Calculated properties

According to PBEsol+DMFT, Sc6Ru4FeCo in Pmmm (1 + 1 superlattice) has an electronic heat capacity coefficient γ of 70.13 mJ/(mol K²).